DFT-r2SCAN gives the (100) surface of SrNdCuS3 (space group Pnma) (ending in S over Nd and S) an out-of-plane displacement of outer sulfur atoms (positive away from the slab centre) of -0.25 angstrom.
DFT-r2SCAN predicts that Hf2NbAl (space group P4/mmm) has a K_0 of 121 GPa.
DFT-r2SCAN predicts that LaY₂Zr₆N₉ (space group I4/mmm, No. 139) has a mean atomic volume of 13.3 Å³/atom.
DFT-HSE06 gives Hf substituting for Zr (site 1 of 2) in ZrNiSi (space group Imm2) (1 in 8) (remark: doubtful: it includes the strain energy of another functional's geometry) a substitutional energy of 0.17 eV.
r2SCAN with spin–orbit coupling predicts that electrons in Rb2KInF6 (space group I4/m) has a S (300 K, doping 1e+18 cm⁻³) of -421 uV/K, a S (300 K, doping 1e+19 cm⁻³) of -229 uV/K and a S (300 K, doping 1e+20 cm⁻³) of -77 uV/K.
DFT-r2SCAN predicts that Sr₃CaRh (space group C2/m, No. 12) has a K_0 of 20 GPa.
r2SCAN+U predicts that Ni3TiSn2(PO4)6 (space group R3) has an electron effective mass of 14.00 m_e.
DFT-HSE06 predicts that Al2SiTe (space group I-42d) has a formation energy per atom of -0.22 eV atom⁻¹.